Simulation summary

Q: What does r2SCAN give for hexagonal Hf₃Mo₂Ga₃ (P6₃/mcm)?
A: The DOS at EF is 0.36 per eV per atom.

Q: What does r2SCAN give for tetragonal SrIn₃Ga (I4mm)?
A: The DOS at EF is 0.19 per eV per atom.

Task: estimate the r2SCAN result for tetragonal AgZn₂In₂ (P4/mbm).
Answer: DOS at EF 0.30 per eV per atom

Task: estimate the r2SCAN result for monoclinic Pd₄BiAs (C2/c).
Answer: DOS at EF 0.48 per eV per atom

Task: estimate the r2SCAN result for monoclinic Fe₃Al₂B₂ (P2/m).
Answer: DOS at EF 0.36 per eV per atom

Q: What does r2SCAN give for orthorhombic Ba₄GaGe₃ (Pmm2)?
A: The DOS at EF is 0.32 per eV per atom.

Q: What does r2SCAN+U give for monoclinic BaLa₄Mn₅O₁₅ (C2/m)?
A: The DOS at EF is 0.079 per eV per atom.

Q: What does r2SCAN give for GdNi9In2 (P4/mbm)?
A: The DOS at EF is 0.77 per eV per atom.

Q: What does r2SCAN give for Sr2AgSn8 (P4/mmm)?
A: The DOS at EF is 0.46 per eV per atom.

Q: What does r2SCAN give for orthorhombic Pt₂In₂Ga (Immm)?
A: The DOS at EF is 0.27 per eV per atom.

Task: estimate the r2SCAN result for MgHf2CoIr2Al2 (P-4m2).
Answer: DOS at EF 0.36 per eV per atom

Q: What does r2SCAN give for Th4AmO10 (I4/mmm)?
A: The DOS at EF is 0.11 per eV per atom.